compound & space group & system & method & remark & result \\
\hline
Ca$_2$CdO$_3$ & P-3m1 & - & r²SCAN & - & entropy at 298.15 K 133.14 J/(mol K) \\
Pd2Cu2Au5 & P-1 & - & r²SCAN & - & energy above the hull (EAH) 23 meV atom⁻¹; E$_{coh}$ per atom 3.76 eV per atom; Fermi-level density of states 0.28 per eV per atom; γ$_{bare}$ 6.03 mJ/(mol K²); crystallographic density D$_x$ 15.56 g/cc; spin-orbit-corrected formation energy per atom -0.092 eV per atom \\
CrRh$_6$Pt & P4/mmm & - & PBEsol+DMFT & - & Sommerfeld coefficient γ 31.952 mJ/(mol K²) \\
CoPt$_{12}$Cu$_3$ & P4/mmm & - & r²SCAN & - & energy above the hull (EAH) 1 meV atom⁻¹; E$_{coh}$ per atom 5.42 eV per atom; Fermi-level density of states 0.80 per eV per atom; γ$_{bare}$ 30.2 mJ/(mol K²); crystallographic density D$_x$ 18.62 g/cc; spin-orbit-corrected formation energy per atom -0.121 eV per atom \\
MoAl4 & Cm & - & r²SCAN & - & constant-volume heat capacity at 50 K 13.5 J/(mol K); constant-volume heat capacity at 100 K 51.0 J/(mol K); constant-volume heat capacity at 200 K 94.5 J/(mol K); constant-volume heat capacity at 298 K 109.5 J/(mol K); constant-volume heat capacity at 600 K 120.5 J/(mol K); constant-volume heat capacity at 1000 K 123.0 J/(mol K) \\
Ba$_7$Mg$_2$Au$_2$ & Cmmm & - & r²SCAN & - & energy above the hull (EAH) 76 meV atom⁻¹; E$_{coh}$ per atom 2.50 eV per atom; Fermi-level density of states 0.94 per eV per atom; γ$_{bare}$ 24.4 mJ/(mol K²); crystallographic density D$_x$ 4.51 g/cc; spin-orbit-corrected formation energy per atom -0.271 eV per atom \\
Nb$_{20.9}$Ti$_{6.2}$Pb$_{4.1}$O$_{68.8}$ glass & - & - & r2SCAN+rVV10 & a learned potential made the glass & vibrational entropy S$_{vib}$ at room temperature 2.45 k_B per atom; vibrational zero-point energy 69.6 meV atom⁻¹ \\
BiCuO$_4$ & Cmmm & +1% biaxial strain parallel to (001) & PBEsol+DMFT & - & Sommerfeld coefficient γ 9.396 mJ/(mol K²) \\
Ba4TiRu3O12 & R-3m & at 7.5 GPa & PBEsol+DMFT & - & Sommerfeld coefficient γ 139.98 mJ/(mol K²) \\
HfMoN & P4/nmm & - & PBEsol+DMFT & - & Sommerfeld coefficient γ 2.610 mJ/(mol K²) \\
Ta$_4$RhPt$_3$ & C2/m & - & r²SCAN & - & energy above the hull (EAH) 0.0 meV atom⁻¹; E$_{coh}$ per atom 7.45 eV per atom; Fermi-level density of states 0.56 per eV per atom; γ$_{bare}$ 10.64 mJ/(mol K²); crystallographic density D$_x$ 18.34 g/cc; spin-orbit-corrected formation energy per atom -0.663 eV per atom \\
Ti3SnC & Pm-3m & - & PBEsol+DMFT & - & Sommerfeld coefficient γ 12.980 mJ/(mol K²) \\